Calculated properties

| Crystal | Space group | Theory | Total IR intensity per unit volume between 1800 and 2500 cm⁻¹ [km/mol per Å³] |
|---|---|---|---|
| hafnium carbodiimide (Hf(CN₂)₂) | Pbcn | r2SCAN+rVV10 | 130.67 |